Calculated properties

## CuCrW2O8 in No. 15
r2SCAN+U results
energy above the convex hull: 28 meV per atom
ρ_calc: 7.85 g cm⁻³

## Rb4PtP2 in No. 166
r2SCAN+rVV10 results
energy above the convex hull: 29 meV per atom
atomization energy per atom: 2.83 eV per atom
ρ_calc: 3.86 g cm⁻³
ΔHf (incl. SOC): -0.460 eV per atom

## silver hexafluorotitanate in No. 162
r2SCAN results
energy above the convex hull: 0.0 meV per atom
atomization energy per atom: 4.35 eV per atom
ρ_calc: 4.83 g cm⁻³

## Li2SrSnSe4 in No. 121
r2SCAN+rVV10 results
energy above the convex hull: 0.0 meV per atom
atomization energy per atom: 3.76 eV per atom
ρ_calc: 4.41 g cm⁻³
ΔHf (incl. SOC): -1.322 eV per atom

## La4Ti3O12 in R-3
r2SCAN results
energy above the convex hull: 9 meV per atom
atomization energy per atom: 7.01 eV per atom
ρ_calc: 6.32 g cm⁻³

## Sr2GaGeP in P21/m
r2SCAN+rVV10 results
energy above the convex hull: 47 meV per atom
atomization energy per atom: 3.78 eV per atom
ρ_calc: 4.12 g cm⁻³

## α-strontium pyrovanadate
r2SCAN results
energy above the convex hull: 0.0 meV per atom
atomization energy per atom: 6.02 eV per atom
ρ_calc: 4.04 g cm⁻³

## MgPTe3 in No. 12
r2SCAN+rVV10 results
energy above the convex hull: 52 meV per atom
atomization energy per atom: 2.95 eV per atom
ρ_calc: 4.77 g cm⁻³
ΔHf (incl. SOC): -0.374 eV per atom

## Li2Sc2USe6 in No. 12
r2SCAN results
energy above the convex hull: 21 meV per atom
atomization energy per atom: 4.63 eV per atom
ρ_calc: 5.18 g cm⁻³
ΔHf (incl. SOC): -1.736 eV per atom

## Cs5PmO4 in No. 59
r2SCAN+rVV10 results
remark: 4f levels left out
energy above the convex hull: 42 meV per atom
ρ_calc: 5.04 g cm⁻³

## Na3Sc2MoO6 in C2/m
r2SCAN+U results
energy above the convex hull: 0.0 meV per atom
ρ_calc: 4.16 g cm⁻³

## C14H18Cl2N6O6 in No. 2
r2SCAN+rVV10 results
energy above the convex hull: 219 meV per atom
atomization energy per atom: 4.70 eV per atom
ρ_calc: 1.65 g cm⁻³